As on In's site in InGa2As3 (space group Cc) was studied in r²SCAN+rVV10 with HSE06 band edges, where its unpaired electron number in the q = +2 state equals 0.00, its unpaired electron number in the q = +1 state equals 1 and its unpaired electron number in the q = 0 state equals 0.00.

Scandium replacing magnesium in Mg3Rb4H10 (space group Cmce) (8f site at (0, 0.12, 0.84)) was studied in r²SCAN with HSE06 band edges, where its unpaired electron number in the q = +1 state equals 0.00, its unpaired electron number in the q = 0 state equals 1 and its unpaired electron number in the q = -1 state equals 2.

A native antimony interstitial in BiAl2Sb (space group I-42d) was studied in r²SCAN+rVV10 with HSE06 band edges (remark: further charges may be stable), where its unpaired electron number in the q = +3 state equals 0.00, its unpaired electron number in the q = +2 state equals 1, its unpaired electron number in the q = +1 state equals 0.00, its unpaired electron number in the q = 0 state equals 1 and its unpaired electron number in the q = -1 state equals 0.00.

Li on Cd's site in Cd2B2O5 (space group P-1) (site 2i at 0.23 0.35 0.09) was studied in r²SCAN with HSE06 band edges (remark: further charges may be stable), where its unpaired electron number in the q = 0 state equals 1 and its unpaired electron number in the q = -1 state equals 0.00.

Fe on Sn's site in MgSnSb2 (space group I-42d) was studied in r²SCAN+rVV10 with HSE06 band edges, where its unpaired electron number in the q = 0 state equals 4, its unpaired electron number in the q = -1 state equals 5 and its unpaired electron number in the q = -2 state equals 4.

P on Si's site in NaSi (space group C2/c) (site 8f at 0.06 0.2 0.69) was studied in r²SCAN with HSE06 band edges, where its unpaired electron number in the q = +1 state equals 0.00, its unpaired electron number in the q = 0 state equals 1 and its unpaired electron number in the q = -1 state equals 0.00.

Within r²SCAN with HSE06 band edges, fluorine replacing sulfur in ZnCdS2 (space group Pmc21) (Wyckoff position 2b at (0.5, 0.35, 0.85)) is found to have an unpaired electron number in the q = +1 state of 0.00, an unpaired electron number in the q = 0 state of 1 and an unpaired electron number in the q = -1 state of 0.00.

Within r²SCAN with HSE06 band edges, a titanium-site vacancy in AlRhFeTi (space group F-43m) is found to have an unpaired electron number in the q = +1 state of 3, an unpaired electron number in the q = 0 state of 0.00 and an unpaired electron number in the q = -2 state of 0.00.

Within r²SCAN with HSE06 band edges, a calcium-site vacancy in triclinic CaGe2O5 is found to have an unpaired electron number in the q = +2 state of 0.00, an unpaired electron number in the q = +1 state of 1, an unpaired electron number in the q = 0 state of 0.00, an unpaired electron number in the q = -1 state of 1 and an unpaired electron number in the q = -2 state of 0.00.

Magnesium replacing yttrium in Mo4Y2O15 (space group P21/c) was studied in r²SCAN with HSE06 band edges, where its unpaired electron number in the q = +1 state equals 0.00, its unpaired electron number in the q = 0 state equals 1 and its unpaired electron number in the q = -1 state equals 0.00.

Within r²SCAN+rVV10 with HSE06 band edges, gold on the strontium site in Au2SrS2 (space group I41/amd) is found to have an unpaired electron number in the q = +1 state of 0.00, an unpaired electron number in the q = -1 state of 0.00 and an unpaired electron number in the q = -2 state of 1.

Within r²SCAN+rVV10 with HSE06 band edges, silicon on the tellurium site in Al2SiTe (space group I-42d) is found to have an unpaired electron number in the q = -1 state of 1 and an unpaired electron number in the q = -2 state of 0.00.

Zirconium replacing scandium in Sc2BaSi3O10 (space group P21/m) was studied in r²SCAN with HSE06 band edges, where its unpaired electron number in the q = +1 state equals 0.00, its unpaired electron number in the q = 0 state equals 1 and its unpaired electron number in the q = -1 state equals 0.00.

Within r²SCAN with HSE06 band edges, O vacancy in LaAlO3 (space group Cmcm) (site 8f at 0 0.31 0.09) is found to have an unpaired electron number in the q = +2 state of 0.00, an unpaired electron number in the q = +1 state of 1, an unpaired electron number in the q = 0 state of 0.00, an unpaired electron number in the q = -1 state of 1 and an unpaired electron number in the q = -2 state of 2.

Within r²SCAN with HSE06 band edges, bismuth on the magnesium site in Mg4Bi2O9 (space group P-3c1) (Wyckoff position 4d (1/3, 2/3, 0.02)) (remark: further charges may be stable) is found to have an unpaired electron number in the q = +3 state of 0.00, an unpaired electron number in the q = +2 state of 1 and an unpaired electron number in the q = +1 state of 0.00.

An yttrium-site vacancy in AlYTeO6 (space group P-31c) was studied in r²SCAN with HSE06 band edges, where its unpaired electron number in the q = -2 state equals 1 and its unpaired electron number in the q = -3 state equals 0.00.

Within r²SCAN with HSE06 band edges, iron replacing gallium in AlGaSrS4 (space group P4/nbm) is found to have an unpaired electron number in the q = +1 state of 4, an unpaired electron number in the q = 0 state of 5 and an unpaired electron number in the q = -1 state of 4.

Sr on C's site in 4H-SiC (space group P63mc) (site 2a at 0 0 0.19) was studied in r²SCAN with HSE06 band edges (remark: further charges may be stable), where its unpaired electron number in the q = +4 state equals 0.00, its unpaired electron number in the q = +3 state equals 1, its unpaired electron number in the q = +2 state equals 0.00, its unpaired electron number in the q = +1 state equals 1 and its unpaired electron number in the q = -1 state equals 1.

A selenium-site vacancy in InGeSe (space group R-3m) was studied in r²SCAN+rVV10 with HSE06 band edges, where its unpaired electron number in the q = 0 state equals 0.00 and its unpaired electron number in the q = -1 state equals 1.

Tin replacing indium in In5RbS8 (space group C2/m) (Wyckoff 2d, x = 0, y = 0.5, z = 0.5) was studied in r²SCAN with HSE06 band edges (remark: further charges may be stable), where its unpaired electron number in the q = +1 state equals 0.00 and its unpaired electron number in the q = 0 state equals 1.

Within r²SCAN+rVV10 with HSE06 band edges, Si on As's site in BaGe2As2 (space group P42mc) is found to have an unpaired electron number in the q = 0 state of 1 and an unpaired electron number in the q = -1 state of 0.00.

Nitrogen replacing sulfur in SrS3 (space group Aea2) (Wyckoff position 8b at (0.14, 0.17, 0.64)) was studied in r²SCAN+rVV10 with HSE06 band edges (remark: further charges may be stable), where its unpaired electron number in the q = 0 state equals 1 and its unpaired electron number in the q = -1 state equals 0.00.

A lithium-site vacancy in β-Li3PO4 (Wyckoff site 2a, x = 0, y = 0.16, z = 0) was studied in r²SCAN with HSE06 band edges (remark: further charges may be stable), where its unpaired electron number in the q = 0 state equals 1 and its unpaired electron number in the q = -1 state equals 0.00.

An antimony-site vacancy in AlGaSb2 (space group P-4m2) was studied in r²SCAN+rVV10 with HSE06 band edges, where its unpaired electron number in the q = +1 state equals 0.00, its unpaired electron number in the q = 0 state equals 1, its unpaired electron number in the q = -1 state equals 0.00, its unpaired electron number in the q = -2 state equals 1 and its unpaired electron number in the q = -3 state equals 0.00.